DFT results

According to Boltzmann equation in r2SCAN+rVV10, ScGaBr (P-3m1) has a r2SCAN average phonon linewidth-to-frequency ratio at room temperature of 1.6 %.